crystal	space group	theory	volume of the unit cell [Å³]	number of formula units Z	volume per atom [Å³]
K4Eu2SnBi4	Cm, monoclinic	PBE+U	1833	4	41.65